Q: What does PET-OMat, harmonic, at constant volume, on a structure that the potential relaxed and DFT didn't give for Co4Si3 in R-3, rhombohedral?
A: The harmonic heat capacity at 298 K by a learned potential is 151.9 J/(mol K).

Q: What does r²SCAN+rVV10 give for LaAuSb in P63/mmc, hexagonal?
A: The convex hull distance ΔE_hull is 4 meV atom⁻¹, the cohesive energy of the solid is 4.72 eV atom⁻¹, the N(EF) is 0.04 per eV per atom, the γ_bare is 0.24 mJ/(mol K²), the density is 9.50 g/cm³ and the formation enthalpy with spin-orbit coupling is -1.119 eV atom⁻¹.

Task: estimate the DFT (r2SCAN) result for Y5AgSe4 in C2/m, monoclinic.
Answer: convex hull distance ΔE_hull 15 meV atom⁻¹, cohesive energy of the solid 5.03 eV atom⁻¹, N(EF) 0.45 per eV per atom, γ_bare 10.5 mJ/(mol K²) and density 5.88 g/cm³

Q: What does PET-OMAD-S (machine-learned potential) give for MgYPdRh in F-43m, cubic?
A: The lowest Γ-point phonon frequency excluding acoustic modes (imaginary reported as negative) is 113.8 cm⁻¹, the mean coefficient of linear thermal expansion at T = 300 K is 13.14 ppm/K, the heat-capacity-weighted average of the mode Grüneisen parameters at 300 K is 1.871, the isobaric heat capacity at 300 K is 96.96 J/(mol K) and the S(298.15 K) is 145.80 J/(mol K).

Experimentally, unstrained ScCo2 (MgCu2 type, Fd-3m) has a Sommerfeld coefficient of 24.39 mJ/(mol K²).
Task: estimate the PBEsol+DMFT result for ScCo2 in Fd-3m (on the lattice of UCo2).
Answer: linear specific heat coefficient γ 10.500 mJ/(mol K²)

Task: estimate the PBEsol+DMFT result for MnFeB2 in Pmc21, orthorhombic.
Answer: linear specific heat coefficient γ 38.280 mJ/(mol K²)

Task: estimate the PBEsol+DMFT result for Fe2CoAl2Ga2 in Fmmm.
Answer: linear specific heat coefficient γ 7.714 mJ/(mol K²)

Q: What does DFT (r2SCAN) give for AuSn4 with Fe on 2 of 4 Au sites?
A: The relative formation volume ΔVf/V_elements is -3.10 %, the formation enthalpy is -0.000667 eV/atom and the energy above the convex hull of competing phases is 0.051 eV/atom.

Task: estimate the DFT (r2SCAN) result for NdNiC2 in Amm2, orthorhombic.
Answer: convex hull distance ΔE_hull 0.0 meV atom⁻¹, N(EF) 0.38 per eV per atom, γ_bare 3.60 mJ/(mol K²) and density 7.12 g/cm³

Task: estimate the DFT (r2SCAN) result for ZrSbSe in Immm, orthorhombic.
Answer: convex hull distance ΔE_hull 31 meV atom⁻¹, cohesive energy of the solid 4.66 eV atom⁻¹, N(EF) 0.17 per eV per atom, γ_bare 1.23 mJ/(mol K²), density 6.85 g/cm³ and formation enthalpy with spin-orbit coupling -1.078 eV atom⁻¹

Q: What does DFT (r2SCAN) give for Hf3TiSi4 in Pm, monoclinic?
A: The convex hull distance ΔE_hull is 15 meV atom⁻¹, the cohesive energy of the solid is 6.13 eV atom⁻¹, the N(EF) is 0.21 per eV per atom, the γ_bare is 3.92 mJ/(mol K²), the density is 8.79 g/cm³ and the formation enthalpy with spin-orbit coupling is -0.831 eV atom⁻¹.

Task: estimate the DFT (r2SCAN) result for Cu5Ge in Cmmm.
Answer: molar heat capacity at constant volume at 50 K 43.2 J/(mol K), molar heat capacity at constant volume at 100 K 100.2 J/(mol K), molar heat capacity at constant volume at 200 K 134.4 J/(mol K), molar heat capacity at constant volume at 298 K 142.2 J/(mol K), molar heat capacity at constant volume at 600 K 147.6 J/(mol K) and molar heat capacity at constant volume at 1000 K 148.8 J/(mol K)

Q: What does r²SCAN+rVV10 give for Bi4CuTe7 in P-3m1, trigonal?
A: The convex hull distance ΔE_hull is 57 meV atom⁻¹, the cohesive energy of the solid is 2.83 eV atom⁻¹, the N(EF) is 0.57 per eV per atom, the γ_bare is 16.2 mJ/(mol K²), the density is 7.72 g/cm³ and the formation enthalpy with spin-orbit coupling is -0.117 eV atom⁻¹.

Q: What does DFT (r2SCAN) give for AgIn6Sn in P-1, triclinic?
A: The cohesive energy of the solid is 2.53 eV atom⁻¹, the N(EF) is 0.41 per eV per atom, the γ_bare is 7.76 mJ/(mol K²), the density is 6.95 g/cm³ and the formation enthalpy with spin-orbit coupling is 0.034 eV atom⁻¹.

As measured, CaV2O6 (C2/m) has a standard entropy of 179.1 J/(mol K) (single crystal, 298 K).
Task: estimate the DFT (r2SCAN) result for CaV2O6 (calcium metavanadate) in C2/c, monoclinic.
Answer: phonon entropy at 50 K 20.7 J/(mol K), phonon entropy at 100 K 56.7 J/(mol K), phonon entropy at 200 K 129.6 J/(mol K), phonon entropy at 298 K 189.0 J/(mol K), phonon entropy at 600 K 318.6 J/(mol K) and phonon entropy at 1000 K 425.7 J/(mol K)

Q: What does r²SCAN+rVV10 give for melt-quenched amorphous Ta0.71Si0.24Al0.05O2.33 (remark: a learned potential made the glass)?
A: The phonon entropy at 300 K is 2.26 k_B per atom and the zero-point vibrational energy is 79.9 meV atom⁻¹.

Q: What does PBEsol+DMFT give for Fe2IrAl3 in P4/mmm, tetragonal?
A: The linear specific heat coefficient γ is 27.456 mJ/(mol K²).

Q: What does DFT (r2SCAN) give for Sr2NiPtIn4 in Amm2, orthorhombic?
A: The convex hull distance ΔE_hull is 30 meV atom⁻¹, the cohesive energy of the solid is 3.54 eV atom⁻¹, the N(EF) is 0.42 per eV per atom, the γ_bare is 7.92 mJ/(mol K²), the density is 7.66 g/cm³ and the formation enthalpy with spin-orbit coupling is -0.597 eV atom⁻¹.

Task: estimate the DFT (r2SCAN) result for NbCuZnGa in Pmmm, orthorhombic.
Answer: convex hull distance ΔE_hull 53 meV atom⁻¹, cohesive energy of the solid 3.89 eV atom⁻¹, N(EF) 0.37 per eV per atom, γ_bare 3.48 mJ/(mol K²) and density 8.33 g/cm³

Task: estimate the DFT (r2SCAN) result for Hf9V4S in P63/mmc.
Answer: convex hull distance ΔE_hull 24 meV atom⁻¹, cohesive energy of the solid 5.86 eV atom⁻¹, N(EF) 0.99 per eV per atom, γ_bare 32.6 mJ/(mol K²), density 11.51 g/cm³ and formation enthalpy with spin-orbit coupling -0.232 eV atom⁻¹

Measurements on BaF2 (Fm-3m) find a Grüneisen parameter of 1.8, a heat capacity of 71.1 J/(mol K) (300.7 K) and a standard entropy of 23.03 cal/(mol K) (298 K).
Task: estimate the PET-OMAD-S (machine-learned potential) result for orthorhombic BaF2 in Pnma.
Answer: lowest Γ-point phonon frequency excluding acoustic modes (imaginary reported as negative) 37.59 cm⁻¹, mean coefficient of linear thermal expansion at T = 300 K 24.42 ppm/K, heat-capacity-weighted average of the mode Grüneisen parameters at 300 K 1.837, isobaric heat capacity at 300 K 72.81 J/(mol K) and S(298.15 K) 101.10 J/(mol K)

Q: What does r²SCAN+rVV10 give for Ba6ZnN2 in C2/m, monoclinic?
A: The convex hull distance ΔE_hull is 97 meV atom⁻¹, the cohesive energy of the solid is 3.11 eV atom⁻¹, the N(EF) is 0.32 per eV per atom, the γ_bare is 6.84 mJ/(mol K²) and the density is 4.07 g/cm³.

Task: estimate the DFT (r2SCAN) result for Ti2RhAl in I4/mmm.
Answer: convex hull distance ΔE_hull 64 meV atom⁻¹, cohesive energy of the solid 5.27 eV atom⁻¹, N(EF) 0.50 per eV per atom, γ_bare 4.68 mJ/(mol K²) and density 6.12 g/cm³

Q: What does DFT (r2SCAN) give for Ti5VCo4 in P4/mmm, tetragonal?
A: The convex hull distance ΔE_hull is 18 meV atom⁻¹, the cohesive energy of the solid is 5.01 eV atom⁻¹, the N(EF) is 0.70 per eV per atom, the γ_bare is 16.4 mJ/(mol K²) and the density is 6.37 g/cm³.